Q: What does r2SCAN + SOC give for Zn4FeZr [#216]?
A: The magneto-crystalline anisotropy energy density K_MCA is 0.084 MJ/m³.

Q: What does r2SCAN + SOC give for InMnCrC [#164]?
A: The magneto-crystalline anisotropy energy density K_MCA is 0.48 MJ/m³ and the MAE is 0.081 meV per magnetic atom.

Task: estimate the r2SCAN + SOC result for CrGeON [#26].
Answer: magneto-crystalline anisotropy energy density K_MCA 0.22 MJ/m³ and MAE 0.065 meV per magnetic atom

Q: What does r2SCAN + SOC give for Pd7Co [#139]?
A: The magneto-crystalline anisotropy energy density K_MCA is 1.09 MJ/m³, the MAE is 0.79 meV per magnetic atom, the magnetocrystalline anisotropy field μ₀H_A is 5.8 T, the magnetic hardness parameter κ is 2.50, the theoretical (BH)_max is 43 kJ/m³ and the net spin magnetization is 0.47 T.

Q: What does r2SCAN + SOC give for FeB4 [P63/mmc]?
A: The magneto-crystalline anisotropy energy density K_MCA is -2.06 MJ/m³, the MAE is -0.46 meV per magnetic atom and the net spin magnetization is 0.36 T.

Q: What does r2SCAN + SOC give for CaCu5-type Co5Y?
A: The magneto-crystalline anisotropy energy density K_MCA is 6.77 MJ/m³, the MAE is 0.70 meV per magnetic atom, the magnetocrystalline anisotropy field μ₀H_A is 15 T, the magnetic hardness parameter κ is 2.62, the theoretical (BH)_max is 247 kJ/m³ and the net spin magnetization is 1.11 T.
In experiments on it, the magnetic anisotropy constant is 5.5 MJ/m³ (298 K) and the saturation magnetisation is 1.06 T (CaCu5 type, 298 K).

Task: estimate the r2SCAN + SOC result for VNb2Se2S4 [#156].
Answer: magneto-crystalline anisotropy energy density K_MCA -1.17 MJ/m³, MAE -0.45 meV per magnetic atom and net spin magnetization 0.16 T

Q: What does r2SCAN + SOC give for Sn2MnS4 [#65]?
A: The magneto-crystalline anisotropy energy density K_MCA is 0.21 MJ/m³ and the MAE is 0.21 meV per magnetic atom.

Q: What does r2SCAN + SOC give for Sr2MnPt3Si4 [P-4m2]?
A: The magneto-crystalline anisotropy energy density K_MCA is 1.47 MJ/m³, the MAE is 1.7 meV per magnetic atom, the magnetocrystalline anisotropy field μ₀H_A is 17 T, the magnetic hardness parameter κ is 6.19, the theoretical (BH)_max is 10 kJ/m³ and the net spin magnetization is 0.22 T.

Q: What does r2SCAN + SOC give for Ir6CrMo [#187]?
A: The magneto-crystalline anisotropy energy density K_MCA is -4.77 MJ/m³, the MAE is -3.4 meV per magnetic atom and the net spin magnetization is 0.15 T.

Q: What does r2SCAN + SOC give for Zr6FeSe2 [P-62m]?
A: The magneto-crystalline anisotropy energy density K_MCA is 0.24 MJ/m³, the MAE is 0.26 meV per magnetic atom and the net spin magnetization is 0.07 T.

Q: What does r2SCAN + SOC give for Fe3F8·2H2O [P-1]?
A: The magneto-crystalline anisotropy energy density K_MCA is 0.55 MJ/m³, the MAE is 0.21 meV per magnetic atom, the magnetocrystalline anisotropy field μ₀H_A is 5.2 T, the magnetic hardness parameter κ is 3.12, the theoretical (BH)_max is 14 kJ/m³ and the net spin magnetization is 0.27 T.

Task: estimate the r2SCAN + SOC result for PtIrCr2 [#25].
Answer: magneto-crystalline anisotropy energy density K_MCA 9.59 MJ/m³ and MAE 1.7 meV per magnetic atom

Task: estimate the r2SCAN + SOC result for Mn2RhZn [F-43m].
Answer: magneto-crystalline anisotropy energy density K_MCA 1.40 MJ/m³ and MAE 0.24 meV per magnetic atom

Q: What does r2SCAN + SOC give for Mn7SiO12 [I41/acd]?
A: The magneto-crystalline anisotropy energy density K_MCA is -0.34 MJ/m³, the MAE is -0.064 meV per magnetic atom and the net spin magnetization is 1.61 T.

Q: What does r2SCAN + SOC give for GaCrF5 [C2/c]?
A: The magneto-crystalline anisotropy energy density K_MCA is 0.35 MJ/m³ and the MAE is 0.20 meV per magnetic atom.

Task: estimate the r2SCAN + SOC result for Ir2Rh3Mn2 [#12].
Answer: magneto-crystalline anisotropy energy density K_MCA 3.05 MJ/m³ and MAE 0.92 meV per magnetic atom

Q: What does r2SCAN + SOC give for RhMnScSi2 [#119]?
A: The magneto-crystalline anisotropy energy density K_MCA is 0.098 MJ/m³ and the MAE is 0.047 meV per magnetic atom.